Compound; Symmetry; Case; Theory; Result; experiment
hcp Zr; -; -; DFT-PBE; compression modulus 94 GPa; bulk modulus = 89.8 GPa
Nb2Ir2GaSb (niobium iridium gallium antimonide); I-42d, #122; Vac_Ir center, in the growth that favours it most; r2SCAN with HSE06 band edges; "defect formation energy ΔHD,q (q = +1, EF = EV) 2.04 eV; defect formation energy ΔHD,q (q = 0, EF = EV) 3.00 eV"; -